Q: What does r2SCAN give for orthorhombic Pt3Rh2Ta3 in Immm, #71?
A: The reflectivity for light of wavelength 450 nm is 55 %, the reflectivity for light of wavelength 550 nm is 58 %, the reflectivity for light of wavelength 633 nm is 58 % and the reflectivity for light of wavelength 650 nm is 57 %.

Task: estimate the r2SCAN+rVV10 result for trigonal AsTe2Y3 in P-3m1, #164.
Answer: reflectivity for light of wavelength 450 nm 24 %, reflectivity for light of wavelength 550 nm 19 %, reflectivity for light of wavelength 633 nm 13 % and reflectivity for light of wavelength 650 nm 11 %

Q: What does r2SCAN give for monoclinic AuMg11Sr in C2/m, #12?
A: The reflectivity for light of wavelength 450 nm is 80 %, the reflectivity for light of wavelength 550 nm is 80 %, the reflectivity for light of wavelength 633 nm is 79 % and the reflectivity for light of wavelength 650 nm is 79 %.

Q: What does r2SCAN give for Lu5Ge3C in P63/mcm?
A: The reflectivity for light of wavelength 450 nm is 48 %, the reflectivity for light of wavelength 550 nm is 43 %, the reflectivity for light of wavelength 633 nm is 40 % and the reflectivity for light of wavelength 650 nm is 40 %.

Task: estimate the r2SCAN result for orthorhombic Ge2MoPt2Si in Pmc2_1, #26.
Answer: reflectivity for light of wavelength 450 nm 46 %, reflectivity for light of wavelength 550 nm 45 %, reflectivity for light of wavelength 633 nm 47 % and reflectivity for light of wavelength 650 nm 48 %

Task: estimate the r2SCAN result for monoclinic LaCH in C2/m, #12.
Answer: reflectivity for light of wavelength 450 nm 10 %, reflectivity for light of wavelength 550 nm 46 %, reflectivity for light of wavelength 633 nm 50 % and reflectivity for light of wavelength 650 nm 50 %

Task: estimate the r2SCAN result for monoclinic AgMg8Pd2 in C2/m, #12.
Answer: reflectivity for light of wavelength 450 nm 74 %, reflectivity for light of wavelength 550 nm 74 %, reflectivity for light of wavelength 633 nm 68 % and reflectivity for light of wavelength 650 nm 67 %

Task: estimate the r2SCAN result for TaMn in Pm-3m.
Answer: reflectivity for light of wavelength 450 nm 60 %, reflectivity for light of wavelength 550 nm 59 %, reflectivity for light of wavelength 633 nm 58 % and reflectivity for light of wavelength 650 nm 58 %

Q: What does r2SCAN give for monoclinic RhTa5 in C2/m, #12?
A: The reflectivity for light of wavelength 450 nm is 57 %, the reflectivity for light of wavelength 550 nm is 63 %, the reflectivity for light of wavelength 633 nm is 65 % and the reflectivity for light of wavelength 650 nm is 65 %.

Q: What does r2SCAN give for monoclinic C2V5 in C2/c, #15?
A: The reflectivity for light of wavelength 450 nm is 56 %, the reflectivity for light of wavelength 550 nm is 56 %, the reflectivity for light of wavelength 633 nm is 57 % and the reflectivity for light of wavelength 650 nm is 58 %.

Q: What does r2SCAN give for SrLa2Ag2 in Cmcm?
A: The reflectivity for light of wavelength 450 nm is 46 %, the reflectivity for light of wavelength 550 nm is 53 %, the reflectivity for light of wavelength 633 nm is 62 % and the reflectivity for light of wavelength 650 nm is 62 %.

Task: estimate the r2SCAN result for tetragonal Al2GaTi5 in I4/mmm, #139.
Answer: reflectivity for light of wavelength 450 nm 53 %, reflectivity for light of wavelength 550 nm 50 %, reflectivity for light of wavelength 633 nm 54 % and reflectivity for light of wavelength 650 nm 55 %

Task: estimate the r2SCAN result for Ba3AgGa2 in Cmmm.
Answer: reflectivity for light of wavelength 450 nm 52 %, reflectivity for light of wavelength 550 nm 55 %, reflectivity for light of wavelength 633 nm 60 % and reflectivity for light of wavelength 650 nm 61 %

Task: estimate the r2SCAN+rVV10 result for monoclinic Bi2In2Sn5 in C2/m, #12.
Answer: reflectivity for light of wavelength 450 nm 82 %, reflectivity for light of wavelength 550 nm 80 %, reflectivity for light of wavelength 633 nm 80 % and reflectivity for light of wavelength 650 nm 79 %

Task: estimate the r2SCAN result for orthorhombic Ba4Ga3Ni in Pmm2, #25.
Answer: reflectivity for light of wavelength 450 nm 48 %, reflectivity for light of wavelength 550 nm 47 %, reflectivity for light of wavelength 633 nm 46 % and reflectivity for light of wavelength 650 nm 46 %

Q: What does r2SCAN give for Sc2AgAl2 in P4/mbm?
A: The reflectivity for light of wavelength 450 nm is 53 %, the reflectivity for light of wavelength 550 nm is 52 %, the reflectivity for light of wavelength 633 nm is 48 % and the reflectivity for light of wavelength 650 nm is 48 %.